Ho₃VO₆ (space group R-3) by r2SCAN+U → shear modulus 43 GPa, Young's modulus 119 GPa
Co₇Si₁₆Bi (space group Fm-3m) by DFT (r2SCAN) → shear modulus 65 GPa, Young's modulus 171 GPa